First-principles data

When the cesium cadmium arsenide CsCd₄As₃ [#123] is calculated with r²SCAN+rVV10, the E_above_hull is 0.0 meV atom⁻¹, the cohesive energy of the solid is 2.27 eV/atom and the density ρ is 6.14 g/cm3. We ran r2SCAN on the bismuth copper selenide Bi₄Cu₄Se₉ [#62] and found that its E_above_hull is 27 meV atom⁻¹, its cohesive energy of the solid is 3.10 eV/atom, its density ρ is 7.20 g/cm3 and its formation energy per atom including spin-orbit coupling is -0.254 eV/atom. We ran r2SCAN on the francium plutonium fluoride Fr₃PuF₇ [#8] and found that its E_above_hull is 0.0 meV atom⁻¹, its density ρ is 6.39 g/cm3 and its formation energy per atom including spin-orbit coupling is -3.393 eV/atom. We ran r²SCAN+rVV10 on the silver protactinium iodide AgPaI₆ [#12] and found that its E_above_hull is 0.0 meV atom⁻¹, its cohesive energy of the solid is 3.19 eV/atom, its density ρ is 5.74 g/cm3 and its formation energy per atom including spin-orbit coupling is -0.854 eV/atom.